{"formula": "monoclinic Pd8SiBi2", "sg": "No. 12", "xc": "r2SCAN", "convex hull distance ΔE_hull [meV/atom]": 54, "cohesive energy [eV per atom]": 4.15, "DOS at the Fermi level [per eV per atom]": 0.37, "bare electronic specific heat coefficient γ [mJ/(mol K²)]": 9.5, "ρ [g/cm³]": 11.6, "formation enthalpy with spin-orbit coupling [eV per atom]": -0.289}
{"formula": "PtZn2", "sg": "Cmcm", "xc": "r2SCAN", "convex hull distance ΔE_hull [meV/atom]": 16, "cohesive energy [eV per atom]": 3.37, "DOS at the Fermi level [per eV per atom]": 0.22, "bare electronic specific heat coefficient γ [mJ/(mol K²)]": 1.53, "ρ [g/cm³]": 12.81, "formation enthalpy with spin-orbit coupling [eV per atom]": -0.475}
{"formula": "K3BiO3", "sg": "I-43m", "xc": "r2SCAN", "Cv (T = 50 K) [J/(mol K)]": 51.1, "Cv (T = 100 K) [J/(mol K)]": 98.7, "Cv (T = 200 K) [J/(mol K)]": 140.0, "Cv (T = 298 K) [J/(mol K)]": 155.4, "Cv (T = 600 K) [J/(mol K)]": 169.4, "Cv (T = 1000 K) [J/(mol K)]": 172.9}
{"formula": "tetragonal YHfPt6", "sg": "No. 123", "xc": "r2SCAN", "convex hull distance ΔE_hull [meV/atom]": 0.0, "cohesive energy [eV per atom]": 6.69, "DOS at the Fermi level [per eV per atom]": 0.40, "bare electronic specific heat coefficient γ [mJ/(mol K²)]": 7.60, "ρ [g/cm³]": 17.97, "formation enthalpy with spin-orbit coupling [eV per atom]": -1.087}